| Crystal | Symmetry | System | Theory | Remark | Result |
|---|---|---|---|---|---|
| YV4Fe8 | I4/mmm | neutral Fe vacancy (site 2 of 2), 26-atom cell | EV93 | doubtful | density of states within about 0.4 eV of the Fermi energy 1.056 states/eV per atom; spin polarization near the Fermi level -3.78 %; total spin magnetic moment of the cell 15.99 μB; highest spin moment of any atom 1.843 μB |
| Cu₂SnCl₆ | No. 146 | ε_biax = -1.5% in the (0001) plane | r2SCAN+D3(BJ) | - | lattice constant a 6.259 Å; c 17.79 Å; crystal density 3.785 g/cc; average nearest-neighbour interatomic distance 2.239 Å; shortest Cl nearest-neighbour distance 2.207 Å; maximum first-shell Cl–neighbour separation r_max 2.212 Å |